EAM (force field) run on Ag1 Al6 (R-3) finished: lowest q = 0 optical phonon frequency ν_opt (minus sign if imaginary) = 112.5 cm^-1
PET-MAD-S 1.6 (machine-learned potential) run on lithium borocarbide (LiBC) (P63/mmc) finished: lowest q = 0 optical phonon frequency ν_opt (minus sign if imaginary) = 171.4 cm^-1, directionally averaged lattice thermal conductivity κL at 300 K = 76.89 W/(m·K), 300 K lattice thermal conductivity (LTC) transverse to the c axis = 106.3 W/(m·K), lattice contribution to the c-axis thermal conductivity at 300 K = 18.00 W/(m·K), isotopically pure lattice thermal conductivity κ_pure at 300 K, averaged over x, y and z = 86.78 W/(m·K)
r²SCAN run on Mo3 Ti1 (P2/m) finished: lowest q = 0 optical phonon frequency ν_opt (minus sign if imaginary) = 188.8 cm^-1
CHGNet 0.3.0 (machine-learned potential) run on SnWO5 (Pmm2) (remark: doubtful) finished: lowest q = 0 optical phonon frequency ν_opt (minus sign if imaginary) = 42.58 cm^-1
PET-OMAD-S (machine-learned potential) run on B2 ScAg, uniaxial strain ∥ [001]: +1% finished: lowest q = 0 optical phonon frequency ν_opt (minus sign if imaginary) = 170.1 cm^-1
PET-OMat-S (machine-learned potential) run on palladium(II) fluoride (PdF2) (P42/mnm), at the lattice parameters of NiF2 finished: lowest q = 0 optical phonon frequency ν_opt (minus sign if imaginary) = -127.7 cm^-1
GGA-PBEsol run on cubic rubidium sulfide, under biaxial strain of +2.4% in the (110) plane finished: lowest q = 0 optical phonon frequency ν_opt (minus sign if imaginary) = 77.83 cm^-1
PET-MAD-S 1.6 (machine-learned potential) run on C1 N2 Nb2 Ta1 (P3m1) finished: lowest q = 0 optical phonon frequency ν_opt (minus sign if imaginary) = 120.2 cm^-1
r²SCAN run on rock-salt yttrium monosulfide, +2% strain along [110], no Poisson relaxation finished: lowest q = 0 optical phonon frequency ν_opt (minus sign if imaginary) = 273.5 cm^-1, λe-ph = 0.846, electronic mean free path at T = 300 K = 3.420 nm
GGA-PBEsol run on ordered Hf0.5Ti0.5C (P4/nmm) finished: lowest q = 0 optical phonon frequency ν_opt (minus sign if imaginary) = 127.3 cm^-1, phonon resistivity ρph perpendicular to c at T = 300 K = 21.79 μΩ cm, c-axis electron-phonon resistivity at 300 K = 18.00 μΩ cm, λe-ph = 0.205, electronic mean free path at T = 300 K = 17.56 nm
PET-OMat-S (machine-learned potential) run on Al3 As1 Sb2 (Imm2) finished: lowest q = 0 optical phonon frequency ν_opt (minus sign if imaginary) = 65.76 cm^-1
GGA-PBEsol run on Ti2O3 (P-3m1) finished: lowest q = 0 optical phonon frequency ν_opt (minus sign if imaginary) = 129.7 cm^-1